When TiTa3W9Ru2 (I4mm) is calculated with r2SCAN, with independent particles, the extinction coefficient k of the film at 248 nm is 2.99 and the film refractive index at 248 nm is 3.09.

When NaY3Se4 (I4/mmm) is calculated with r2SCAN, with independent particles, the extinction coefficient k of the film at 248 nm is 1.36 and the film refractive index at 248 nm is 2.79.